DFT results

| Crystal | Symmetry | Method | Cell volume V [Å³] | Number of formula units Z |
|---|---|---|---|---|
| BaPtAuSb<sub>2</sub> | P2<sub>1</sub>/m, monoclinic | r²SCAN+rVV10 | 252.5 | 2 |